First-principles data

With r2SCAN meta-GGA, we obtain for NaKCs₂OI₂ [Immm] (biaxially strained by +2.4% in the (001) plane) a distance from oxygen to the furthest atom in its first coordination sphere of 2.480 Å and a perpendicular strain ε_⊥ along the (001) normal of -0.854 %.